First-principles data

r2SCAN meta-GGA predicts that MgZn2MoN4 (I-42m, No. 121) has a shear modulus G of 65.0 GPa, an E-modulus of 170 GPa, a Poisson's ratio ν of 0.31, a ρ of 5.18 g/cm³, a bulk modulus of 150 GPa and an elastic anisotropy index Aᵁ of 0.70.
r2SCAN meta-GGA gives La2Pt6Zn (P-3m1, No. 164) a shear modulus G of 40.5 GPa, an E-modulus of 111 GPa, a Poisson's ratio ν of 0.38, a ρ of 14.7 g/cm³, a bulk modulus of 149 GPa and an elastic anisotropy index Aᵁ of 1.6.
r²SCAN+rVV10 gives Na2Si2S5 (Cmcm, No. 63) a shear modulus G of 6 GPa and an E-modulus of 17 GPa.
r2SCAN meta-GGA gives Zr7N8 (Fmm2, No. 42) a shear modulus G of 138 GPa and an E-modulus of 344 GPa.
r²SCAN+rVV10 predicts that C6H8Na2O11S2 (P-1, No. 2) has a shear modulus G of 13.0 GPa, an E-modulus of 33.7 GPa, a Poisson's ratio ν of 0.30, a ρ of 2.18 g/cm³, a bulk modulus of 25.5 GPa and an elastic anisotropy index Aᵁ of 4.4.
r2SCAN meta-GGA gives LaPd2Si2 (I4/mmm, No. 139) a shear modulus G of 58.6 GPa, an E-modulus of 153 GPa, a Poisson's ratio ν of 0.30, a ρ of 7.41 g/cm³, a bulk modulus of 128 GPa and an elastic anisotropy index Aᵁ of 0.23.
r2SCAN meta-GGA gives LaWO4Cl (Pnma) a shear modulus G of 25.3 GPa, an E-modulus of 68.3 GPa, a Poisson's ratio ν of 0.35, a ρ of 6.26 g/cm³, a bulk modulus of 73.1 GPa and an elastic anisotropy index Aᵁ of 8.5.
r2SCAN meta-GGA predicts that SrGd2O4 (Pnma, No. 62) has a shear modulus G of 61 GPa and an E-modulus of 153 GPa.
r2SCAN meta-GGA gives Ag2ZnSiTe4 (I-4, No. 82) a shear modulus G of 17 GPa and an E-modulus of 46 GPa.
r2SCAN meta-GGA gives Y3CoRh (P21/m, No. 11) a shear modulus G of 21.5 GPa, an E-modulus of 58.4 GPa, a Poisson's ratio ν of 0.36, a ρ of 6.14 g/cm³, a bulk modulus of 64.8 GPa and an elastic anisotropy index Aᵁ of 0.62.
r2SCAN meta-GGA gives ordered Cu3Ga0.5Al0.5 (Pmm2, No. 25) a shear modulus G of 50.3 GPa, an E-modulus of 136 GPa, a Poisson's ratio ν of 0.35, a ρ of 8.21 g/cm³, a bulk modulus of 151 GPa and an elastic anisotropy index Aᵁ of 0.63.
r²SCAN+rVV10 gives SrSc2Se4 (Pnma, No. 62) a shear modulus G of 36.6 GPa, an E-modulus of 92.6 GPa, a Poisson's ratio ν of 0.26, a ρ of 4.78 g/cm³, a bulk modulus of 65.2 GPa and an elastic anisotropy index Aᵁ of 0.10.